Computed values

| crystal | space group | system | theory | remark | result |
|---|---|---|---|---|---|
| 1:2 ordered perovskite barium magnesium tantalum oxide | - | - | r²SCAN | - | pressure coefficient of the highest-frequency mode 6.3 cm-1/GPa; Gruneisen parameter of the highest phonon mode 1.14; minimum mode Grüneisen parameter γ_min (ω ≥ 50 cm-1) 0.45; K 146 GPa |
| tetragonal Mg3Au12In | P4/mmm | - | r²SCAN | - | calculated Eg 0.0 eV |
| tetragonal TiNb2 | I4/mmm | - | r²SCAN | - | Vzz at the Ti nucleus -0.60 ×10²¹ V/m²; asymmetry parameter of the electric field gradient at Ti 0.00; magnitude of the Ti quadrupole coupling constant 3.58 MHz; max. NQR freq. (Ti) 0.766 MHz; Vzz at the Nb nucleus 0.35 ×10²¹ V/m²; asymmetry parameter of the electric field gradient at Nb 0.00 |
| face-centered cubic Pd(111)/rhombohedral SrZrN2(10-14) | - | - | r2SCAN+rVV10 | - | shortest nearest-neighbor distance across the interface 2.12 angstrom; dipole-induced potential shift at the interface 2.72 eV |
| orthorhombic TiW | Cmmm | - | r²SCAN | - | volume 16 A^3/atom |
| cubic SrO(100)/cubic Ge(100) | - | - | r2SCAN+rVV10 | - | work of interfacial separation 0.673 J/m2; shortest nearest-neighbor distance across the interface 1.85 angstrom; dipole-induced potential shift at the interface -2.35 eV |
| monoclinic AlNbO4(20-1) with a rhombohedral Bi2Te3(0001) overlayer | - | - | r2SCAN+rVV10 with HSE06 band edges | - | valence band step from AlNbO4 to Bi2Te3 1.21 eV; conduction band step from AlNbO4 to Bi2Te3 -3.64 eV |
| orthorhombic Na2NiS2 | Ibam | - | PBEsol+DMFT | not the ground state | maximum PM-phase persistent d-shell moment 0.426 Bohr magnetons; largest instantaneous d-shell moment m_inst 1.115 Bohr magnetons; mass enhancement factor 1.575 |
| Nb2PdS6 | C2/m | - | r2SCAN+rVV10 | - | ε″ (interband, 0.5 eV) 2.2; ε″ (interband, 0.75 eV) 4.5; ε″ (interband, 1 eV) 5.7; ε″ (interband, 1.25 eV) 5.3; ε″ (interband, 1.5 eV) 4.6; ε″ (interband, 2 eV) 7.0 |
| rock-salt TiC | Fm-3m | (110) surface, ending in half a plane of TiC over TiC | r²SCAN | - | mean in-plane tensile surface stress 1.0 N/m |
| monoclinic GeSb4S7 | P21/m | Sn dopant on a Sb site, Wyck. 2e, frac. coords 0.85 0.25 0.45, defect's lowest-energy growth limit | r2SCAN+rVV10 with HSE06 band edges | further charges may be stable | formation energy (charge +1, Fermi level at VBM) 0.12 eV; formation energy (charge 0, Fermi level at VBM) 0.70 eV; formation energy (charge -1, Fermi level at VBM) 1.08 eV |
| tetragonal Ti4NiPd | P4/mmm | - | vdW-DF3-opt2 | - | volume 15 A^3/atom |
| hexagonal SrAs2O6 | P63/mcm | valence-band holes | HSE06 + SOC | - | Seebeck coefficient at 900 K and a carrier concentration of 1e+18 cm⁻³ 912 uV/K; Seebeck coefficient at 900 K and a carrier concentration of 1e+19 cm⁻³ 714 uV/K; Seebeck coefficient at 900 K and a carrier concentration of 1e+20 cm⁻³ 516 uV/K; Seebeck coefficient at 900 K and a carrier concentration of 1e+21 cm⁻³ 318 uV/K |
| tetragonal Zr5Cu2Al | I4/mmm | (100)-oriented surface, 8.6 Å thick | HSEsol | - | D(E) averaged from about 0.2 eV below to about 0.2 eV above EF 0.801 states/eV per atom |
| Y3CBi | Pm-3m | - | r²SCAN | - | formation enthalpy -0.7 eV per atom |
| tetragonal YZr2Ga4 | I4/mmm | - | r²SCAN | - | real dielectric function ε1(633 nm) 5.3; imaginary permittivity ε″ at 633 nm 15 |